Computed values

formula  space group  method  remark  result
LaAsS  Pnma  r2SCAN + spin-orbit coupling  The undoped crystal's own electrons and holes change the coefficient by 10 μV/K or more up to 10¹⁸ per cm³ at 300 K, up to 10¹⁹ at 600 K and up to 10²⁰ at 900 K, and the second set's often at heavier doping and lower temperature too. Those values, of which some even have their sign reversed, hang on the gap, and on giving electrons and holes the same relaxation time. r2SCAN usually makes a gap too narrow. HSE06 gives these bands a gap of 0.10 eV  c-axis electrical conductivity per relaxation time σ/τ of the undoped material at 300 K 0.81 ×10¹⁸ per Ω m s; c-axis electrical conductivity per relaxation time σ/τ of the undoped material at 600 K 3.6 ×10¹⁸ per Ω m s; c-axis electrical conductivity per relaxation time σ/τ of the undoped material at 900 K 6.8 ×10¹⁸ per Ω m s
BaYCuSe3  Cmcm  HSE06 + spin-orbit coupling  -  ratio of electrical conductivity to relaxation time at 900 K without doping 0.00013 ×10¹⁸ per Ω m s
PbPdO$_{2}$  Imma  r2SCAN + spin-orbit coupling  The undoped crystal's own electrons and holes change the coefficient by 10 μV/K or more up to 10¹⁹ per cm³ at 300 K, up to 10²⁰ at 600 K and up to 10²⁰ at 900 K, and the second set's often at heavier doping and lower temperature too. Those values hang on the overlap, and on giving electrons and holes the same relaxation time. r2SCAN can close a real gap. HSE06 gives these bands a gap of 0.94 eV  c-axis electrical conductivity per relaxation time σ/τ of the undoped material at 300 K 1.2 ×10¹⁸ per Ω m s; c-axis electrical conductivity per relaxation time σ/τ of the undoped material at 600 K 3.4 ×10¹⁸ per Ω m s; c-axis electrical conductivity per relaxation time σ/τ of the undoped material at 900 K 6.6 ×10¹⁸ per Ω m s
Mg$_{3}$BN$_{3}$  P4/mmm  HSE06 + spin-orbit coupling  -  σ$_{aa}$/τ at zero doping and T = 900 K 0.0085 ×10¹⁸ per Ω m s; c-axis electrical conductivity per relaxation time σ/τ of the undoped material at 900 K 0.0025 ×10¹⁸ per Ω m s
ordered Ba$_{0.25}$Sr$_{0.75}$BiO$_{3}$  P1  HSE06 + spin-orbit coupling  -  ratio of electrical conductivity to relaxation time along the highest-conductivity axis at 600 K without doping 0.00083 ×10¹⁸ per Ω m s; ratio of electrical conductivity to relaxation time along the highest-conductivity axis at 900 K without doping 0.033 ×10¹⁸ per Ω m s; electrical conductivity divided by relaxation time (undoped, second-best conducting axis, 600 K) 0.00063 ×10¹⁸ per Ω m s; electrical conductivity divided by relaxation time (undoped, second-best conducting axis, 900 K) 0.027 ×10¹⁸ per Ω m s; smallest eigenvalue of the σ/τ tensor at zero doping and 600 K 0.00046 ×10¹⁸ per Ω m s; smallest eigenvalue of the σ/τ tensor at zero doping and 900 K 0.020 ×10¹⁸ per Ω m s
ZnInGaTe$_{2}$Se$_{2}$  C2  HSE06 + spin-orbit coupling  -  ratio of electrical conductivity to relaxation time at 900 K without doping 0.00021 ×10¹⁸ per Ω m s
Te-I  -  r2SCAN + spin-orbit coupling  The undoped crystal's own electrons and holes change the coefficient by 10 μV/K or more up to 10¹⁸ per cm³ at 300 K, up to 10¹⁹ at 600 K and up to 10²⁰ at 900 K, and the second set's often at heavier doping and lower temperature too. Those values hang on the gap, and on giving electrons and holes the same relaxation time. r2SCAN usually makes a gap too narrow. HSE06 gives these bands a gap of 0.37 eV  ratio of electrical conductivity to relaxation time at 300 K without doping 0.046 ×10¹⁸ per Ω m s; ratio of electrical conductivity to relaxation time at 600 K without doping 0.62 ×10¹⁸ per Ω m s; ratio of electrical conductivity to relaxation time at 900 K without doping 2.8 ×10¹⁸ per Ω m s
DyAuGe  P6$_{3}$mc  r2SCAN + spin-orbit coupling  The undoped crystal's own electrons and holes change the coefficient by 10 μV/K or more up to 10²⁰ per cm³ at 300 K, up to 10²⁰ at 600 K and up to 10²⁰ at 900 K, and the second set's often at heavier doping and lower temperature too. Those values, of which some even have their sign reversed, hang on the overlap, and on giving electrons and holes the same relaxation time. r2SCAN can close a real gap. In the DFT code and without spin-orbit coupling, HSE06 gives these bands no gap  σ$_{aa}$/τ at zero doping and T = 300 K 33 ×10¹⁸ per Ω m s; σ$_{aa}$/τ at zero doping and T = 600 K 39 ×10¹⁸ per Ω m s; σ$_{aa}$/τ at zero doping and T = 900 K 45 ×10¹⁸ per Ω m s; c-axis electrical conductivity per relaxation time σ/τ of the undoped material at 300 K 12 ×10¹⁸ per Ω m s; c-axis electrical conductivity per relaxation time σ/τ of the undoped material at 600 K 15 ×10¹⁸ per Ω m s; c-axis electrical conductivity per relaxation time σ/τ of the undoped material at 900 K 20 ×10¹⁸ per Ω m s
MgSnTe$_{2}$  R$\bar{3}$m  r2SCAN + spin-orbit coupling  The undoped crystal's own electrons and holes change the coefficient by 10 μV/K or more up to 10¹⁹ per cm³ at 300 K, up to 10²⁰ at 600 K and up to 10²⁰ at 900 K, and the second set's often at heavier doping and lower temperature too. Those values, of which some even have their sign reversed, hang on the overlap, and on giving electrons and holes the same relaxation time. r2SCAN can close a real gap. HSE06 gives these bands no gap  ratio of electrical conductivity to relaxation time at 300 K without doping 5.4 ×10¹⁸ per Ω m s; ratio of electrical conductivity to relaxation time at 600 K without doping 8.3 ×10¹⁸ per Ω m s; ratio of electrical conductivity to relaxation time at 900 K without doping 12 ×10¹⁸ per Ω m s
TiGeO4  P21/c  r2SCAN + spin-orbit coupling  -  ratio of electrical conductivity to relaxation time at 900 K without doping 3.3e-05 ×10¹⁸ per Ω m s
Bi2Te3-type In$_{2}$Te$_{3}$  R$\bar{3}$m  r2SCAN + spin-orbit coupling  The undoped crystal's own electrons and holes change the coefficient by 10 μV/K or more up to 10²¹ per cm³ at 300 K, up to 10²¹ at 600 K and up to 10²¹ at 900 K, and the second set's often at heavier doping and lower temperature too. Those values hang on the overlap, and on giving electrons and holes the same relaxation time. r2SCAN can close a real gap. HSE06 gives these bands no gap  ratio of electrical conductivity to relaxation time at 300 K without doping 120 ×10¹⁸ per Ω m s; ratio of electrical conductivity to relaxation time at 600 K without doping 120 ×10¹⁸ per Ω m s; ratio of electrical conductivity to relaxation time at 900 K without doping 120 ×10¹⁸ per Ω m s
BaCuScTe3  Cmcm  r2SCAN + spin-orbit coupling  The undoped crystal's own electrons and holes change the coefficient by 10 μV/K or more up to 10¹⁹ per cm³ at 600 K and up to 10¹⁹ at 900 K, and the second set's often at heavier doping and lower temperature too. Those values hang on the gap, and on giving electrons and holes the same relaxation time. r2SCAN usually makes a gap too narrow. HSE06 gives these bands a gap of 0.60 eV  c-axis electrical conductivity per relaxation time σ/τ of the undoped material at 300 K 0.0079 ×10¹⁸ per Ω m s; c-axis electrical conductivity per relaxation time σ/τ of the undoped material at 600 K 0.23 ×10¹⁸ per Ω m s; c-axis electrical conductivity per relaxation time σ/τ of the undoped material at 900 K 0.89 ×10¹⁸ per Ω m s